DFT results

Crystal & Space group & Theory & Result \\
\hline
Ag5Cu2 & C2/m & DFT-PBEsol & unit cell volume 213.6 Å³; number of formula units Z 2; volume per atom 15.25 Å³ \\
MnFe$_2$Ge$_3$ (manganese iron germanide) & Cmmm, No. 65 & DFT-PBEsol & unit cell volume 168.4 Å³; number of formula units Z 2 \\
Cs-K-Cu-Ag compound Cs$_2$KCu$_{44}$Ag$_6$ & P$\bar{3}$, No. 147 & DFT (r2SCAN) & unit cell volume 889.9 Å³; number of formula units Z 1 \\
CdZn$_3$SSe$_3$ & R3m, No. 160 & SevenNet-l3i5 (machine-learned potential) & unit cell volume (hexagonal axes) 581.7 Å³; number of formula units Z 3; volume per atom 24.24 Å³ \\
LiAgPa$_2$S$_6$ (lithium silver protactinium sulfide) & R3, No. 146 & DFT (r2SCAN) & unit cell volume (hexagonal axes) 699.0 Å³; number of formula units Z 3 \\
NaInTe$_2$ (sodium indium telluride) & I4/mcm, No. 140 & r2SCANh & unit cell volume 507.8 Å³; number of formula units Z 4 \\
PbCdTe2 & P3m1 & PET-OMat-S (machine-learned potential) & unit cell volume (Z = 1) 168.6 Å³ \\
B20 CoGe & - & DFT-PBEsol & unit cell volume (8 atoms) 95.95 Å³ \\
NaZn$_2$AlSe$_3$S & Cm, No. 8 & DFT (LDA) & unit cell volume 361.2 Å³; number of formula units Z 2; volume per atom 22.58 Å³ \\
Sc3InGa2N6 & C2 & DFT-PBEsol & unit cell volume 261.1 Å³; number of formula units Z 2; volume per atom 10.88 Å³ \\
Ac$_2$MnVO$_6$ (actinium manganese vanadium oxide) & C2/m, No. 12 & r2SCAN+U & unit cell volume (20 atoms) 260.0 Å³ \\
CuAl3 & P4/mmm & DFT-PBEsol & unit cell volume (Z = 1) 58.86 Å³ \\